When P-3m1 TiTe2(0001) on P-3c1 Mg4Ta2O9(0001) is calculated with r²SCAN+rVV10 (remark: this method failed a lab check: work of separation), the work of separation W_sep is 0.38 J/m².
We ran r²SCAN on Ca4Mg3Zn (space group P4/mmm) and found that its unscreened Drude plasma energy is 5.29 eV, its lowest plasmon energy is 10.25 eV, its −ε1/ε2 at 633 nm is 0.69, its percentage of solar radiation absorbed by an opaque slab is 30 %, its light transmittance τv of a 10 nm layer is 41 % and its spectral width of the indefinite-permittivity range is 0.00 eV.
We ran r²SCAN on Cr2AlSi3 (space group P4mm) and found that its total magnetic moment per atom is 0.2 Bohr magnetons per atom.
We ran GGA-PBEsol on monoclinic Pb2HgSnSe2S2 (space group Pm) and found that its mean bond length between the Hg site and its 6 nearest neighbours is 2.878 Å.
When Li8CoO6 (space group P63cm) is calculated with r²SCAN+U, the specific heat at constant volume at 298 K is 1.27 J/g·K.
We ran r²SCAN+rVV10 on orthorhombic MnSnS3 (space group Pnma) and found that its ħω_p is 1.25 eV, its rms Fermi velocity ⟨v_F²⟩^(1/2) is 2.44 ×10⁵ m/s, its interconnect figure of merit ρλ is 83.7 ×10⁻¹⁶ Ω m², its smallest intraband plasma frequency is 1.14 eV, its largest principal value of ωp is 1.31 eV and its product of bulk resistivity and mean free path (ρ0λ) along the optimal axis is 72.7 ×10⁻¹⁶ Ω m².
When an oxygen monovacancy in α-quartz GeO2 (space group P3121) is calculated with HSE, the trap level Et − Ev (2+/0) is 2.50 eV and the trap depth Ec − Et (2+/0) is 2.97 eV.
When monoclinic MoTe2O7 (space group P21/c) is calculated with r²SCAN+rVV10, the total magnetic moment per atom is 0.0 Bohr magnetons per atom.
When the 10H-SiC(11-20) surface (space group P3m1) (terminated by SiC over SiC, from the bulk band edges) is calculated with r²SCAN, the surface ionisation energy is 6.1 eV. In the lab, SiC (phase not stated) shows a surface ionisation energy of 6.5 eV (approximate value).
When orthorhombic CdBeSSe (space group Pmn21) (+1.6% biaxial strain in the (001) plane) is calculated with r²SCAN+D4, the calculated E_gap is 2.4 eV.
When monoclinic Ti7Bi3 (space group C2/m) is calculated with r²SCAN, the worst-axis resistivity scaling figure of merit ρ0 × λ is 39.8 ×10⁻¹⁶ Ω m².
When orthorhombic PdAu4 (space group Immm) is calculated with r²SCAN, the compression modulus is 158 GPa.